We ran GFN1-xTB (tight binding) on monoclinic AlB₄N₃As₂ in Cm (remark: doubtful: it relaxed to a cell whose proportions differ from the given one's by over 8%) and found that its volume of the unit cell is 243.8 Å³, its number of atoms in the cell is 20 and its volume per atom is 12.19 Å³.

When rhombohedral Ra₂LaTaO₆ in R3 is calculated with r2SCANh, the volume of the unit cell (hexagonal axes, 30 atoms) is 527.7 Å³.

When aluminum arsenide is calculated with GFN1-xTB (tight binding), the volume of the unit cell is 173.5 Å³ and the number of atoms in the cell is 8.

We ran HSE06 on monoclinic SrPb₅Si₂Cl₄ in C2/m and found that its volume of the unit cell (Z = 2) is 773.7 Å³.

When orthorhombic Zn₂SO in Pmc2₁ is calculated with PET-MAD-S 1.6 (machine-learned potential), the volume of the unit cell is 122.2 Å³ and the number of atoms in the cell is 8.

We ran SevenNet-0 (machine-learned potential) on hexagonal Ru₂Co₃Ni₅ in P-6m2 and found that its volume of the unit cell (10 atoms) is 116.2 Å³ and its volume per atom is 11.62 Å³.

When cubic In₂Ge₂S₇ in Fd-3m is calculated with TM, the volume of the unit cell is 1784 Å³ and the number of formula units Z is 8.

We ran r2SCAN+U+rVV10 on FePdOCl3 in Cm and found that its volume of the unit cell (Z = 2) is 244.9 Å³.

We ran PET-MAD-S 1.6 (machine-learned potential) on tetragonal GaAl₂As₃ in I-4m2 and found that its volume of the unit cell (Z = 2) is 274.7 Å³ and its volume per atom is 22.89 Å³.

We ran PET-OMat-S+D3(BJ) (machine-learned potential) on Al2TeSe in R3m and found that its volume of the unit cell (hexagonal axes) is 328.4 Å³ and its number of atoms in the cell is 12.

We ran r²SCAN on In2GaP2As in Cm and found that its volume of the unit cell (12 atoms) is 295.7 Å³.

When cubic Cu₄IBr₃ in P-43m is calculated with GGA-PBEsol, the volume of the unit cell (8 atoms) is 183.4 Å³ and the volume per atom is 22.93 Å³.